DFT results

- hexagonal IrMn₃ (space group P6₃/mmc): r²SCAN shear modulus 56 GPa
- orthorhombic ZnBa₂Sb₂ (space group Ibam): HSEsol heat of formation -1.04 eV atom⁻¹
- rhombohedral La₂TeF₄ (space group R3̄m): r²SCAN root-mean-square displacement of La along one axis at 0 K 0.034 angstrom, root-mean-square displacement of Te along one axis at 0 K 0.038 angstrom, root-mean-square displacement of F along one axis at 0 K 0.064 angstrom
- trigonal Al₃Sr₃Ge₂SbO₁₄ (space group P321), As substituting for Ge: r2SCAN with HSE06 band edges E_ZPL (hole capture, initial charge -1) 3.64 eV, relaxation energy for hole capture in charge state -1 1.59 eV, mean phonon energy Eph for capture of a hole by the -1 charge state 54 meV, crossing-point barrier for nonradiative multiphonon hole capture by the center in charge state -1 0.66 eV, PL band maximum ħω_max for radiative capture of a VBM hole in charge state -1 2.04 eV, emission linewidth at room temperature for hole capture by the -1 charge state 0.78 eV
- monoclinic barium triselenide (space group Pc): r2SCAN+rVV10 electron effective mass mn* (density of states) 1.5 m_0, effective density of states at the conduction band edge at room temperature 4.8e+19 cm^-3, energy separation to the next conduction band 0.02 eV, effective hole mass 0.73 m_0, valence-band density-of-states effective mass 1.1 m_0, effective density of states for holes at room temperature 2.8e+19 cm^-3
- Fm3̄m CaF₂(111)/P3̄m1 Pr₂O₃(011̄1) heterointerface, fit 2: r2SCAN+rVV10 with HSE06 band edges (remark: 4f levels left out) valence band lineup (CaF₂ measured from Pr₂O₃) -3.65 eV, conduction band lineup (CaF₂ measured from Pr₂O₃) 0.650 eV
- rhombohedral Sb₂Se₂S (space group R3m): r2SCAN+rVV10 closest Sb–S contact distance 2.68 angstrom, closest Sb–Se contact distance 2.78 angstrom
- MgCN2 (space group P63/mmc), +4.5% shear strain between [1-100] and [0001]: MACE-MPA-0 (machine-learned potential) total energy per atom referenced to zero strain 0.842 meV/atom, shear stress σs 0.582 GPa
- monoclinic Cr₄Zr₂Ge₃C₃ (space group C2/c): r²SCAN magnetic moment 0.00 Bohr magnetons per atom
- orthorhombic Pt₃MoSi₄ (space group Pnma): r²SCAN ε2^inter(0.5 eV) 39, ε2^inter(0.75 eV) 26, ε2^inter(1 eV) 16, ε2^inter(1.25 eV) 10, ε2^inter(1.5 eV) 11, ε2^inter(2 eV) 15
- monoclinic Rh₆TaZr₅ (space group C2/m): r²SCAN L* (CIELAB colour) 77, redness (a*) 1, CIELAB b* 3, colour coordinate C* (CIELAB) 3
- MgSbSe3 (space group R-3): r2SCAN+D3(BJ) directionally averaged hole effective mass (harmonic mean) 0.939 m_0
- cubic AlV₆Sb (space group Pm3̄): r²SCAN electronic density of states at the Fermi level N(EF) 1.06 per eV per atom
- monoclinic Zn₇SrO₈ (space group Cm): HSE volume 12.8 Å³/atom
- rhombohedral Y₈C₃N (space group R3̄m): r²SCAN magnetic moment 0.12 Bohr magnetons per atom
- hexagonal SnZn₂Sr₂Si (space group P6̄m2): r²SCAN volume 26.1 Å³/atom